At the r2SCAN level, CaPd₂Ga [R3̄m] shows an E_f of -0.7 eV/atom.
At the r²SCAN+rVV10 level, LaBiOS2 [P4/nmm] shows an E_f of -2.0 eV/atom.
According to r2SCAN, ScCo₂In [Pmma] has an E_f of -0.3 eV/atom.
At the r²SCAN+rVV10 level, CsBr₄ [P2₁/c] shows an E_f of -0.9 eV/atom.
At the r2SCAN level, Y₅Pt₂Au [I4/mcm] shows an E_f of -1.0 eV/atom.
At the r2SCAN level, Ba₅ScTi₄O₁₅ [Cm] shows an E_f of -3.3 eV/atom.
At the r2SCAN level, Sr₃ZnAl₃ [C2/m] shows an E_f of -0.2 eV/atom.
According to PET-OMat-S (machine-learned potential), CrAu₈ [I4/mmm] has an E_f of 0.0 eV/atom.
According to PBEsol, La₂NiAuGe₄ [Amm2] has an E_f of -0.8 eV/atom.
According to r2SCAN, ScAgGa2 [P4/mmm] has an E_f of -0.4 eV/atom.
According to MS2, 1T-SnSe₂ [P3̄m1] has an E_f of -0.4 eV/atom. When SnSe2 (P-3m1) is measured, the formation enthalpy is -124.7 kJ/mol (298 K).
According to PBEsol, Hf₄GaP [I422] has an E_f of -0.8 eV/atom.
According to r2SCAN, Sc2Fe17C2 [C2/m] has an E_f of 0.0 eV/atom.
According to r2SCAN, YbHfP₂ [R3̄m] has an E_f of -1.6 eV/atom.
At the PET-OMat-S (machine-learned potential) level, In3Al3NP5 [P3m1] shows an E_f of -0.3 eV/atom.
According to r2SCAN, Ba₂Sn₂Ge [C2/m] has an E_f of -0.6 eV/atom.
According to r²SCAN+rVV10, TlPdUSe₃ [Cmcm] has an E_f of -1.0 eV/atom.
According to PET-OMat-S (machine-learned potential), Ba₂VS₂Se₂ [I4/mmm] has an E_f of -1.5 eV/atom.
According to r2SCAN, Co5Ir [C2/m] has an E_f of 0.0 eV/atom.
According to r2SCAN, La₃WO₆(BO₃) [P6₃] has an E_f of -3.3 eV/atom.
At the r2SCAN level, Hf₂₄In₇Ga₈B₂₄ [P6̄2m] shows an E_f of -0.8 eV/atom.
According to LDA, Sn₂GePb₅ [Cmm2] has an E_f of 0.2 eV/atom.
According to r²SCAN+U, Mn₂Ge₃O₈ [P4₃32] has an E_f of -2.0 eV/atom.
According to r2SCAN, PtAg₂Au₆ [C2/m] has an E_f of 0.0 eV/atom.